Computed values

When Zr replacing Lu (Zr(Lu)) in zircon LuO4V is calculated with r²SCAN with HSE06 band edges (remark: further charges may be stable), the ZPL (h⁺ capture at q = 0) is 3.66 eV, the Franck–Condon shift for hole capture at charge 0 is 0.91 eV, the average vibrational quantum for hole capture by a center of charge 0 is 77 meV, the lower limit of the Huang-Rhys parameter for hole capture at q = 0 is 11.9, the classical activation energy for non-radiative capture of a hole by the defect with charge 0 is 2.08 eV and the emission peak energy for radiative hole capture in charge state 0 is 2.75 eV. When BaCa2OP2Sr (I4mm) (+1% uniaxial deformation along [001]) is calculated with PBEsol, the V/N is 24 Å³/atom. We ran r²SCAN with spin–orbit coupling on p-type transport in La2S5SnZn (Cmc21) (remark: The undoped crystal's own electrons and holes change the coefficient by 10 μV/K or more up to 10¹⁹ per cm³ at 900 K, and the second set's often at heavier doping and lower temperature too. Those values hang on the gap, and on giving electrons and holes the same relaxation time. r2SCAN usually makes a gap too narrow. HSE06 gives these bands a gap of 1.09 eV) and found that its S (300 K, doping 1e+18 cm⁻³) is 549 uV/K, its S (300 K, doping 1e+19 cm⁻³) is 352 uV/K, its S (300 K, doping 1e+20 cm⁻³) is 173 uV/K and its S (300 K, doping 1e+21 cm⁻³) is 59 uV/K. When Fe2Pd8Si (C2/m) is calculated with r²SCAN with spin–orbit coupling, the MAE per unit volume is 0.41 MJ/m³, the MCA energy is 0.20 meV per magnetic atom, the magnetocrystalline anisotropy field μ₀H_A is 1.7 T, the magnetic hardness parameter κ is 1.20, the BH_max limit is 71 kJ/m³ and the spin magnetization μ₀M is 0.60 T. We ran r²SCAN with HSE06 band edges on PtGa2 on AlN(000-1) (remark: this method failed its lab check) and found that its Schottky barrier Φn is 2.67 eV and its Schottky barrier Φp is 2.94 eV. We ran r²SCAN+rVV10 on Ba2OTe (P4/nmm) (T/K = 600) and found that its single-grain lattice thermal conductivity κl (a axis, 100 nm grain) is 1.5 W/mK, its κL along b in a single 100 nm grain is 1.5 W/mK and its κL ∥ c (within one 100 nm grain) is 0.70 W/mK. We ran PBEsol, with HSE06's band energies on BeCd3S4 (I-42m) and found that its hole transport lifetime τtr is 20 fs, its hole mobility μh along the tetragonal, trigonal or hexagonal c axis is 36 cm2/V·s, its full-matrix-element hole mobility along the axis where it is largest is 36 cm2/V·s, its absolute value of the Seebeck coefficient S at p = 10¹⁸ cm⁻³ (p-type, same model) is 490 uV/K, its density of states effective mass m*d of holes from HSE06 bands is 1.00 m₀ and its ab-plane electron mobility μe for tetragonal, trigonal or hexagonal symmetry is 330 cm2/V·s. We ran r2SCAN on Rb2AgGaF6 (Fm-3m) and found that its Rb phonon band center is 76 cm-1, its Ag phonon band center is 98 cm-1, its Ga phonon band center is 260 cm-1 and its F phonon band center is 253 cm-1. When Rb2Mo(O2)4 (P21/c) is calculated with r2SCAN, the energy separation between the two highest valence bands is 0.00 eV. When a (001)-oriented surface of CaNi2O5 (Pmmn) (2 O termination above Ca and O) is calculated with r2SCAN, the change in distance of the outermost O atoms from the slab midplane on relaxation is 0.05 Å. When cubic Ag(110)/cubic AgSbF6(110) is calculated with r²SCAN+rVV10 with HSE06 band edges (remark: this method failed a lab check: a barrier's change between two metals on one substrate), the Schottky barrier Φn is 1.42 eV and the Schottky barrier Φp is 1.92 eV. When a cubic CaSe(100)/trigonal CaMg2As2(10-11) stack, lattice match 2 is calculated with r²SCAN+rVV10, the interfacial work of separation is 0.706 J/m², the minimum interfacial distance is 2.58 Å and the interface dipole Δ is -0.180 eV. When ordered Ba0.25Sr0.75Mg (P4/mmm) is calculated with r2SCAN, the real relative permittivity (n² − k²) at 633 nm is -3.5 and the Im(ε) at 633 nm is 13. We ran HSE06 on CuScSe2 (I-42d) and found that its conduction-band effective mass is 0.93 m₀. When AlBN2 (R3m) (+0.75% shear strain between [1-100] and [0001]) is calculated with GW (G0W0@PBEsol), the computed band gap is 4.1 eV. When a neutral missing Cd atom (v(Cd)) in ordered Hg0.4Cd0.4Zn0.2Te (I-4m2) (Cd-rich) is calculated with r²SCAN+rVV10, the formation energy without structural relaxation is 2.80 eV and the ΔM_net is 0.0 Bohr magnetons. When HoRh2Ge2 (I4/mmm) is calculated with r2SCAN, the ΔSC (no 4f moments) is 0.066 meV, the London magnetic penetration depth with 4f moments neglected is 56 nm, the SC coherence length (4f electrons treated as nonmagnetic) is 1000 nm, the renormalized Sommerfeld coefficient γ0(1 + λep) is 9.0 mJ/(K² mol of formula units), the spin-summed Fermi-level DOS is 0.54 per eV per atom and the plasma energy ħω_p is 4.2 eV. When Br5NaPuRb2 (Cmc21) is calculated with r²SCAN+U, the magnitude of the Pu spin magnetic moment with spin-orbit coupling is 5.42 Bohr magnetons and the net μ_spin (SOC) is 5.86 μB per formula unit. We ran r2SCAN on AlNi2Y2 (Immm) and found that its unscreened plasma energy of the conduction electrons is 3.91 eV, its smallest principal value of unscreened ħω_p is 2.73 eV, its lowest plasmon frequency is 13.96 eV, its plasmonic quality factor −ε1/ε2 at 633 nm is 0.16, its αs (opaque sample) is 39 % and its daylight transmission at 10 nm thickness is 27 %. We ran HSE06 on Se4Sn2Zr (Pbam) and found that its computed Eg^dir is 1.06 eV and its computed electronic band gap Eg with SOC included is 0.99 eV. When CGa2Mn2 (P63/mmc) (double counting: fixed, bands: r2scan, kelvin: 600) is calculated with r²SCAN+DMFT at 600 K with a fixed double counting, the magnetic-ion character at the poorer band edge in DMFT, set to 0 if gapless or if a wide band determines the gap is 0.00 %. When MgSe3Zn2 (Cc) is calculated with HSE06, the computed band gap is 2.8 eV. We ran r2SCAN on diamond-cubic Ge (Fd-3m) and found that its bulk modulus is 71 GPa. In experiments on Ge (Fd-3m), the bulk modulus is 77 GPa (experimental reference value). When Cr2Se4Zr (C2/m) is calculated with r2SCAN, the d ln μ/d ln V of the magnetic moment μ is 0.39 and the K is 69.0 GPa. We ran r²SCAN+U on Al3BCa4CrO14Si (P1) and found that its formation enthalpy is -3.2 eV/atom. When a neutral missing Mn atom (v(Mn)) in Li2MnScSe4 (P2/m) (calculated in a cell of 32 atoms) is calculated with r²SCAN+rVV10, the D(E) averaged from about 0.4 eV below to about 0.4 eV above EF is 0.221 states/eV per atom, the spin polarization near the Fermi level is 46.51 %, the total spin magnetic moment of the cell is 9.086 Bohr magnetons and the highest spin magnetic moment among all atomic sites is 3.699 Bohr magnetons. We ran r²SCAN+U on Ni7O21Sr9 (R-3c) (T/K = 300) and found that its Λ_median of heat-carrying phonons is 18 nm, its v_median of heat-carrying phonons is 3.0 km s⁻¹ and its median τ of heat-carrying phonons is 6.6 ps. When CaRhSn (P-62m) is calculated with r2SCAN, the maximum ρλ over the transport axes is 29.2 ×10⁻¹⁶ Ω m². When a defect pair of Zr replacing Si and Zr replacing Si (Zr(Si)–Zr(Si)) in low quartz (O2Si) is calculated with PBE0, the E(+1/0) - E_VBM is 1.12 eV and the E(0/-1) - E_VBM is 7.36 eV. We ran r2SCAN on Co3IrLa2Si4 (P-4m2) (remark: metallic, and in good metals electrons carry most of the heat) and found that its bulk/shear modulus ratio is 1.46, its speed of sound (longitudinal) is 5.61 km s⁻¹, its transverse sound velocity is 3.36 km s⁻¹, its vm is 3.72 km s⁻¹, its Debye temperature (ΘD) is 434 K and its glass limit of κ_lat is 1.1 W/mK. When Mg2O8V3 (C2/m) is calculated with r²SCAN+U and HSE06, the highest longitudinal-optic (LO) polar mode frequency is 846 cm-1. We ran r2SCAN on Ba2HfO6Pt (Fm-3m) (T/K = 600) and found that its lattice thermal conductivity is 4.3 W/mK, its κ_lat without phonon-isotope scattering is 4.3 W/mK, its κph with boundary scattering for 100 nm grains is 3.4 W/mK, its thermal diffusivity due to phonons is 1.5 mm²/s, its isochoric heat capacity Cv is 2.84 MJ/(m³ K) and its heat-capacity-weighted relative anharmonic linewidth (% of phonon frequency) is 3.5.